Calculated properties

## ordered Ru₂Si₁.₅Ge₁.₅ [C222]
PBEsol results
volume of the unit cell (40 atoms): 574.5 Å³

## Tm2Pr3Fe2 [C2/c]
PBE results
volume of the unit cell: 730.2 Å³
number of formula units Z: 4

## Ag₃MnF₈ (silver manganese fluoride) [R3̄]
r2SCAN+U results
volume of the unit cell (hexagonal axes, 36 atoms): 484.6 Å³
volume per atom: 13.46 Å³

## Li₂ZnCl₄ (lithium zinc chloride) [P4̄2m]
vdW-DF-cx results
volume of the unit cell (7 atoms): 162.6 Å³

## CGeSi₄ [Imm2]
PET-OMat-S (machine-learned potential) results
volume of the unit cell: 205.8 Å³
number of formula units Z: 2

## galena (PbS) [Fm-3m]
r2SCAN+rVV10 results
volume of the unit cell (Z = 4): 210.1 Å³
volume per atom: 26.26 Å³

## Ni-Cu-Al compound Ni₂CuAl₅ [Pm]
PBEsol results
volume of the unit cell (8 atoms): 106.0 Å³
volume per atom: 13.25 Å³

## Hg₂SSe₃Si [P1]
r2SCAN results
volume of the unit cell: 180.6 Å³
number of formula units Z: 1

## Sn4PbGeS2Te4 [Cm]
PET-OMat-S (machine-learned potential) results
volume of the unit cell: 730.8 Å³
number of atoms in the cell: 24

## Ag4GaSn [Imma]
r2SCAN results
volume of the unit cell: 449.8 Å³
number of formula units Z: 4
volume per atom: 18.74 Å³

## AgSSeTl [I2₁2₁2₁]
MACE-MPA-0 (machine-learned potential) results
volume of the unit cell (Z = 4): 451.1 Å³

## La₃O₁₈ReSi₅Sr [P1]
r2SCAN results
volume of the unit cell (28 atoms): 425.6 Å³
volume per atom: 15.20 Å³

## W-Mo-Ru-Pt compound WMoRuPt [Pmmm]
r2SCAN results
volume of the unit cell: 59.71 Å³
number of atoms in the cell: 4

## Hf-Re-Rh compound Hf₂ReRh [P4/mmm]
LDA results
volume of the unit cell (Z = 1): 66.10 Å³
volume per atom: 16.52 Å³

## cubic perovskite LiNbO₃
r2SCAN results
volume of the unit cell: 60.76 Å³
number of formula units Z: 1
volume per atom: 12.15 Å³

## anatase-type O₂Zr
PBEsol results
volume of the unit cell: 169.2 Å³
number of formula units Z: 4

## C15 Laves phase BaPd₂
PBEsol results
volume of the unit cell: 492.8 Å³
number of formula units Z: 8

## K₂PdPo₂ [Immm]
r2SCAN results
volume of the unit cell (10 atoms): 351.0 Å³

## CsBr₃ (cesium bromide) [R3̄m]
MS2 results
volume of the unit cell (hexagonal axes, Z = 3): 715.6 Å³

## Ru-Ni-Pb compound RuNi₂Pb [Fm3̄m]
MS2 results
volume of the unit cell (16 atoms): 220.5 Å³

## InAl₂As₃ (indium aluminum arsenide) [P3m1]
GFN1-xTB (tight binding) results
volume of the unit cell (6 atoms): 138.8 Å³

## At₆Li₂Ni [P3̄1m]
r2SCAN results
volume of the unit cell (Z = 1): 328.4 Å³

## RbYIn2Cl6 [R3]
r2SCAN+rVV10 results
volume of the unit cell (hexagonal axes): 945.6 Å³
number of formula units Z: 3

## Cs₆O₂Te [P31m]
r2SCAN+rVV10 results
volume of the unit cell: 369.8 Å³
number of formula units Z: 1

## Mg6MnO8 [Fm-3m]
HSE06 results
volume of the unit cell (60 atoms): 583.8 Å³

## Pb3Sn2S2Se3 [R-3m]
PET-MAD-S 1.6 (machine-learned potential) results
volume of the unit cell (hexagonal axes, 30 atoms): 828.5 Å³

## Cs₂KYCl₆ (cesium potassium yttrium chloride) [Fm3̄m]
r2SCAN results
volume of the unit cell: 1400 Å³
number of atoms in the cell: 40

## Mg₆S₅Se [C2/m]
r2SCAN results
volume of the unit cell: 434.0 Å³
number of formula units Z: 2

## ordered ZnS₀.₅Se₀.₅ [Ima2]
PBEsol results
volume of the unit cell (32 atoms): 665.2 Å³

## AsGa₆N₂P₃ [P1]
PBEsol results
volume of the unit cell: 203.9 Å³
number of formula units Z: 1

## O₅SbV [P2₁2₁2₁]
r2SCAN+U+rVV10 results
volume of the unit cell (28 atoms): 420.6 Å³

## Fe3Ir [Fm-3m]
r2SCAN results
volume of the unit cell (16 atoms): 203.5 Å³
volume per atom: 12.72 Å³